## MoNbCSi [Pmm2, orthorhombic]
LDA results
unit-cell volume (Z = 1): 52.62 Å³
volume per atom: 13.15 Å³

## TlInO2 [R32]
r2SCAN+rVV10 results
unit cell volume (hexagonal axes, 24 atoms): 442.1 Å³

## Pu2NiCsS4 [Cmcm, orthorhombic]
r²SCAN results
conventional cell volume: 801.0 Å³
number of formula units Z: 4
volume per atom: 25.03 Å³

## Na2Rb3I5 [Immm, orthorhombic]
PBEsol results
unit cell volume: 801.2 Å³
number of formula units Z: 2

## Ni4Cr [I4/m, tetragonal]
BEEF-vdW results
cell volume (10 atoms): 110.0 Å³
volume per atom: 11.00 Å³

## cubic perovskite PbCsBr3
PET-MAD-S 1.6 (machine-learned potential) results
conventional cell volume: 209.3 Å³
number of formula units Z: 1
volume per atom: 41.85 Å³

## Ir3CoMn4 [I4/mmm, tetragonal]
r²SCAN results
unit cell volume: 214.4 Å³
number of atoms in the cell: 16

## GeF4 [C2/c, monoclinic]
r2SCAN+D3(BJ) results
remark: doubtful: two programs disagree under rVV10
volume of the unit cell (20 atoms): 278.8 Å³
volume per atom: 13.94 Å³

## alpha-Si3N4
GFN1-xTB (tight binding) results
unit cell volume (28 atoms): 320.0 Å³

## L12 Cu3Al [Pm-3m]
MS2 results
cell volume V: 48.03 Å³
number of formula units Z: 1

## RuYNaH6 [F-43m, cubic]
N12 results
unit cell volume: 329.4 Å³
number of atoms in the cell: 36
volume per atom: 9.150 Å³

## RhBa [R-3m, rhombohedral]
r2SCAN+rVV10 results
conventional cell volume (hexagonal axes): 423.0 Å³
number of atoms in the cell: 12
volume per atom: 35.25 Å³

## Mg2Zn3Se3TeS [Cm]
PBEsol results
unit cell volume: 483.2 Å³
number of formula units Z: 2

## InVHf2 [P4/mmm, tetragonal]
MACE-MPA-0 (machine-learned potential) results
conventional cell volume (4 atoms): 79.22 Å³

## ZnMg3Si4N8 [P1, triclinic]
PET-OMAD-S (machine-learned potential) results
cell volume: 169.1 Å³
number of formula units Z: 1

## TcCdAg23Sb7O32 [C2, monoclinic]
r2SCANh results
cell volume V (Z = 2): 1759 Å³

## CuKRbP [Pnma, orthorhombic]
r2SCAN+rVV10 results
unit cell volume (16 atoms): 430.9 Å³

## CrCaBaF7 [P2_1/c, monoclinic]
r2SCAN+U results
unit cell volume (Z = 4): 566.4 Å³

## NiCr2O6 [P42/mnm]
r2SCAN+U results
volume of the unit cell (Z = 2): 168.5 Å³

## Na2K2OSe [P4mm, tetragonal]
r²SCAN results
unit cell volume: 134.3 Å³
number of formula units Z: 1

## LaNiGa2 [Cmcm]
PBEsol results
unit cell volume: 306.7 Å³
number of formula units Z: 4

## cubic BAs
r²SCAN results
volume of the conventional unit cell: 109.7 Å³
number of formula units Z: 4

## Tb8CoGa3 [P63mc]
PBE results
unit cell volume: 611.0 Å³
number of atoms in the cell: 24
volume per atom: 25.46 Å³

## In3As2Sb [P3m1, trigonal]
PBEsol results
conventional cell volume (Z = 1): 182.0 Å³

## ZnPd2Au [I4/mmm, tetragonal]
optB88-vdW results
volume of the conventional unit cell (Z = 2): 125.4 Å³
volume per atom: 15.67 Å³

## PbCd3Se4 [Pmmm, orthorhombic]
HSE06 results
unit cell volume (Z = 1): 196.7 Å³

## ordered CaCu2Te1.5Se0.5 [Cm, monoclinic]
r²SCAN results
conventional cell volume: 454.6 Å³
number of atoms in the cell: 20

## ordered W0.5Mo0.5 [Cmme, orthorhombic]
PBEsol results
conventional cell volume: 124.3 Å³
number of atoms in the cell: 8

## HgZn3Cd6Se2Te8 [C2, monoclinic]
PBEsol results
unit cell volume: 1230 Å³
number of formula units Z: 2
volume per atom: 30.74 Å³

## RuNb2 [Fmmm, orthorhombic]
r2SCAN+rVV10 results
conventional cell volume: 197.0 Å³
number of formula units Z: 4
volume per atom: 16.42 Å³

## Ni3CoSi8 [Imma, orthorhombic]
r²SCAN results
unit cell volume (48 atoms): 612.7 Å³

## SnTaSe4 [P-3m1, trigonal]
LDA results
cell volume V: 137.1 Å³
number of formula units Z: 1